Formula; Symmetry; Theory; Result
perovskite Sc₃AlN; -; PET-OMat-S (machine-learned potential); "cell volume 86.27 Å³; number of atoms in the cell 5"
Ti₃CrC₄; C2/m, #12; r²SCAN; unit-cell volume (16 atoms) 156.3 Å³
AgIn₅; Cmmm, #65; GGA-PBEsol; "unit cell volume 282.7 Å³; number of atoms in the cell 12; volume per atom 23.56 Å³"
Pt₂Cu₃; I4/mmm, #139; mBEEF; "cell volume 127.1 Å³; number of atoms in the cell 10; volume per atom 12.71 Å³"
CdSn₂As₂; P4/mmm, #123; r²SCAN+rVV10; "conventional cell volume (5 atoms) 124.2 Å³; volume per atom 24.84 Å³"
Cu₂CdZn₂O₅; R3m, #160; GGA-PBE; "unit-cell volume (hexagonal axes) 387.6 Å³; number of atoms in the cell 30; volume per atom 12.92 Å³"
CsCl-type ruthenium monoaluminide; -; LAK; "cell volume 27.28 Å³; number of formula units Z 1; volume per atom 13.64 Å³"
LaYMn₂Co₂P₄; C222, #21; MACE-MPA-0 (machine-learned potential); "unit cell volume 295.5 Å³; number of atoms in the cell 20; volume per atom 14.77 Å³"
CsKHfS₃; C2/c, #15; r²SCAN+rVV10; "volume of the unit cell 734.4 Å³; number of formula units Z 4"
YIrAl; Pnma, #62; r²SCAN; volume of the conventional unit cell (Z = 4) 229.1 Å³
CuAg₃Hg₂Sn₂Te₈; C2, #5; GGA-PBEsol; "unit cell volume (32 atoms) 1020 Å³; volume per atom 31.88 Å³"
WRh₈; I4/mmm, #139; r²SCAN; "unit cell volume (18 atoms) 250.2 Å³; volume per atom 13.90 Å³"
LaPt3Ge; P4mm; HISS; unit cell volume (5 atoms) 95.61 Å³
Cs₂SnTeS₂; C2/m, #12; r²SCAN+rVV10; cell volume (24 atoms) 933.6 Å³
PdPt3; Pm-3m; PET-OMAD-S (machine-learned potential); "volume of the unit cell 59.34 Å³; number of formula units Z 1"
chalcopyrite cadmium germanium diarsenide; -; PET-OMat-S (machine-learned potential); cell volume (16 atoms) 422.6 Å³
In₃GaTe₂Se₂; Cm, #8; r²SCAN+D3(BJ); "unit-cell volume 510.1 Å³; number of formula units Z 2"
Cr₇Pt; I4/mmm, #139; MACE-MPA-0 (machine-learned potential); conventional cell volume (Z = 2) 200.5 Å³
rock-salt NaBr; Fm-3m; AFQMC; "unit-cell volume 207.1 Å³; number of atoms in the cell 8"
Ta₃TiW₂Pt₂; I4mm, #107; HSE; volume of the conventional unit cell (Z = 2) 263.2 Å³
HfNi₅; Cmmm, #65; r²SCAN; unit cell volume (Z = 2) 143.2 Å³
SrMgIn₂; Fm-3m, #225; PET-OMAD-S (machine-learned potential); conventional cell volume (Z = 4) 420.1 Å³
In4GaSb5; Imm2; DFT-LDA; "unit-cell volume (20 atoms) 649.7 Å³; volume per atom 32.49 Å³"
Na₂Sc₂As₂O; I4/mmm, #139; r²SCAN+rVV10; "unit cell volume 275.5 Å³; number of formula units Z 2"